Computed values

r2SCAN run on orthorhombic MnFe₂Ga₃ (Cmmm, no. 65), without spin polarization finished: density = 8.83 g/cm3, cohesive energy per atom = 3.23 eV/atom, DOS at EF = 1.458 per eV per atom